First-principles data

GGA-PBE predicts that ZrAl$_2$SrO$_6$ [P4/mmm, No. 123] has a unit-cell volume of 102.9 Å³, a number of atoms in the cell of 10 and a volume per atom of 10.29 Å³.
GGA-PBE gives ZnIn2SnO6 [R-3] a unit-cell volume (hexagonal axes, Z = 3) of 388.2 Å³.
PET-MAD-S 1.6 (machine-learned potential) predicts that Pb$_2$AgLiS$_3$ [Cm, No. 8] has a unit-cell volume (Z = 2) of 340.8 Å³.
r2SCAN-L predicts that YLiTe$_2$ [R$\bar{3}$m, No. 166] has a unit-cell volume (hexagonal axes) of 342.8 Å³, a number of formula units Z of 3 and a volume per atom of 28.57 Å³.